Simulation summary

At the DFT (r2SCAN) level, hexagonal Zr5BBi3 (P6_3/mcm, hexagonal) shows a Zr 4d partial density of states at the Fermi level per eV per Zr atom of 0.48, a B 2p partial density of states at the Fermi level per eV per B atom of 0.10, a Bi 6s partial density of states at the Fermi level per eV per Bi atom of 0.015 and a Bi 6p partial density of states at the Fermi level per eV per Bi atom of 0.056.
At the r2SCAN+rVV10 level, orthorhombic barium lanthanum selenide Ba3LaSe4 (Cmmm, orthorhombic) shows a Ba 5d partial density of states at the Fermi level per eV per Ba atom of 0.39, a La 5d partial density of states at the Fermi level per eV per La atom of 0.75, a La 4f partial density of states at the Fermi level per eV per La atom of 0.12 and a Se 4p partial density of states at the Fermi level per eV per Se atom of 0.030.
According to DFT (r2SCAN), ThCr2Si2-type SrPd2Sb2 (I4/mmm) has a Sr 4d partial density of states at the Fermi level per eV per Sr atom of 0.27, a Pd 4d partial density of states at the Fermi level per eV per Pd atom of 0.26, a Sb 5s partial density of states at the Fermi level per eV per Sb atom of 0.042 and a Sb 5p partial density of states at the Fermi level per eV per Sb atom of 0.38.
According to DFT (r2SCAN), WRu2Pt4 (C2/m) has a W 5d partial density of states at the Fermi level per eV per W atom of 0.66, a Ru 4d partial density of states at the Fermi level per eV per Ru atom of 1.41 and a Pt 5d partial density of states at the Fermi level per eV per Pt atom of 0.68.
According to DFT (r2SCAN), tetragonal intermetallic Y2Pd3GaSn4 (P-4m2, tetragonal) has an Y 4d partial density of states at the Fermi level per eV per Y atom of 0.35, a Pd 4d partial density of states at the Fermi level per eV per Pd atom of 0.13, a Ga 4s partial density of states at the Fermi level per eV per Ga atom of 0.019, a Ga 4p partial density of states at the Fermi level per eV per Ga atom of 0.11, a Sn 5s partial density of states at the Fermi level per eV per Sn atom of 0.022 and a Sn 5p partial density of states at the Fermi level per eV per Sn atom of 0.21.
At the DFT (r2SCAN) level, monoclinic intermetallic Mg6Pd3Ag (P2_1/m, monoclinic) shows a Pd 4d partial density of states at the Fermi level per eV per Pd atom of 0.15 and an Ag 4d partial density of states at the Fermi level per eV per Ag atom of 0.030.
According to DFT (r2SCAN), monoclinic intermetallic Sr2Ca2Ga3 (C2/m, monoclinic) has a Sr 4d partial density of states at the Fermi level per eV per Sr atom of 0.60, a Ca 3d partial density of states at the Fermi level per eV per Ca atom of 0.32, a Ga 4s partial density of states at the Fermi level per eV per Ga atom of 0.035 and a Ga 4p partial density of states at the Fermi level per eV per Ga atom of 0.60.
At the DFT (r2SCAN) level, CaMgAuIn (C2/m) shows a Ca 3d partial density of states at the Fermi level per eV per Ca atom of 0.41, an Au 5d partial density of states at the Fermi level per eV per Au atom of 0.051, an In 5s partial density of states at the Fermi level per eV per In atom of 0.051 and an In 5p partial density of states at the Fermi level per eV per In atom of 0.52.
According to DFT (r2SCAN), Y6Ir5Ga7 (P63/mcm) has an Y 4d partial density of states at the Fermi level per eV per Y atom of 0.60, an Ir 5d partial density of states at the Fermi level per eV per Ir atom of 0.35, a Ga 4s partial density of states at the Fermi level per eV per Ga atom of 0.021 and a Ga 4p partial density of states at the Fermi level per eV per Ga atom of 0.37.
At the DFT (r2SCAN) level, Sc4MgRhIr2 (R-3m) shows a Sc 3d partial density of states at the Fermi level per eV per Sc atom of 0.28, a Rh 4d partial density of states at the Fermi level per eV per Rh atom of 0.087 and an Ir 5d partial density of states at the Fermi level per eV per Ir atom of 0.10.
According to DFT (r2SCAN), Sc2Rh6C (Fm-3m) has a Sc 3d partial density of states at the Fermi level per eV per Sc atom of 0.19, a Rh 4d partial density of states at the Fermi level per eV per Rh atom of 0.67 and a C 2p partial density of states at the Fermi level per eV per C atom of 0.11.
At the DFT (r2SCAN) level, SrIr4Si2 (P42/mnm) shows a Sr 4d partial density of states at the Fermi level per eV per Sr atom of 0.13, an Ir 5d partial density of states at the Fermi level per eV per Ir atom of 0.54 and a Si 3p partial density of states at the Fermi level per eV per Si atom of 0.14.
According to r2SCAN+rVV10, tetragonal strontium yttrium telluride Sr4YTe5 (I4/m, tetragonal) has a Sr 4d partial density of states at the Fermi level per eV per Sr atom of 0.34, an Y 4d partial density of states at the Fermi level per eV per Y atom of 1.25, a Te 5s partial density of states at the Fermi level per eV per Te atom of 0.002 and a Te 5p partial density of states at the Fermi level per eV per Te atom of 0.042.
At the DFT (r2SCAN) level, orthorhombic intermetallic Sr2MgIr2Ga (Ibam, orthorhombic) shows a Sr 4d partial density of states at the Fermi level per eV per Sr atom of 0.23, an Ir 5d partial density of states at the Fermi level per eV per Ir atom of 0.20, a Ga 4s partial density of states at the Fermi level per eV per Ga atom of 0.064 and a Ga 4p partial density of states at the Fermi level per eV per Ga atom of 0.12.
According to DFT (r2SCAN), tetragonal intermetallic CaMgGa2 (P4/mmm, tetragonal) has a Ca 3d partial density of states at the Fermi level per eV per Ca atom of 0.21, a Ga 4s partial density of states at the Fermi level per eV per Ga atom of 0.052 and a Ga 4p partial density of states at the Fermi level per eV per Ga atom of 0.34.
At the DFT (r2SCAN) level, tetragonal intermetallic CaAu8Al4 (I4/mmm, tetragonal) shows a Ca 3d partial density of states at the Fermi level per eV per Ca atom of 0.33, an Au 5d partial density of states at the Fermi level per eV per Au atom of 0.085 and an Al 3p partial density of states at the Fermi level per eV per Al atom of 0.31.
At the DFT (r2SCAN) level, LaRuRhP2 (I-4m2) shows a La 5d partial density of states at the Fermi level per eV per La atom of 0.53, a La 4f partial density of states at the Fermi level per eV per La atom of 0.11, a Ru 4d partial density of states at the Fermi level per eV per Ru atom of 0.33, a Rh 4d partial density of states at the Fermi level per eV per Rh atom of 0.21 and a P 3p partial density of states at the Fermi level per eV per P atom of 0.17.
According to DFT (r2SCAN), rhombohedral intermetallic Ni2GaAl4 (R-3m, rhombohedral) has a Ni 3d partial density of states at the Fermi level per eV per Ni atom of 0.30, a Ga 4s partial density of states at the Fermi level per eV per Ga atom of 0.042, a Ga 4p partial density of states at the Fermi level per eV per Ga atom of 0.47 and an Al 3p partial density of states at the Fermi level per eV per Al atom of 0.35.
At the DFT (r2SCAN) level, Cu9Ga2Ge (P4/mmm) shows a Cu 3d partial density of states at the Fermi level per eV per Cu atom of 0.10, a Ga 4s partial density of states at the Fermi level per eV per Ga atom of 0.092, a Ga 4p partial density of states at the Fermi level per eV per Ga atom of 0.45, a Ge 4s partial density of states at the Fermi level per eV per Ge atom of 0.091 and a Ge 4p partial density of states at the Fermi level per eV per Ge atom of 0.49.
At the DFT (r2SCAN) level, YCu2Al4 (Pnma) shows an Y 4d partial density of states at the Fermi level per eV per Y atom of 0.57, a Cu 3d partial density of states at the Fermi level per eV per Cu atom of 0.058 and an Al 3p partial density of states at the Fermi level per eV per Al atom of 0.22.
According to r2SCAN+rVV10, monoclinic VP5O15 (P2_1/m, monoclinic) has a V 3d partial density of states at the Fermi level per eV per V atom of 1.04, a P 3p partial density of states at the Fermi level per eV per P atom of 0.018 and an O 2p partial density of states at the Fermi level per eV per O atom of 0.32.
At the DFT (r2SCAN) level, orthorhombic intermetallic Ni3Bi2 (Ibam, orthorhombic) shows a Ni 3d partial density of states at the Fermi level per eV per Ni atom of 1.05, a Bi 6s partial density of states at the Fermi level per eV per Bi atom of 0.027 and a Bi 6p partial density of states at the Fermi level per eV per Bi atom of 0.51.
At the DFT (r2SCAN) level, Nb4C3N (P2/c) shows a Nb 4d partial density of states at the Fermi level per eV per Nb atom of 0.42, a C 2p partial density of states at the Fermi level per eV per C atom of 0.11 and a N 2p partial density of states at the Fermi level per eV per N atom of 0.14.
At the DFT (r2SCAN) level, Mn2FeAl (P4mm) shows a Mn 3d partial density of states at the Fermi level per eV per Mn atom of 0.53, a Fe 3d partial density of states at the Fermi level per eV per Fe atom of 0.38 and an Al 3p partial density of states at the Fermi level per eV per Al atom of 0.11.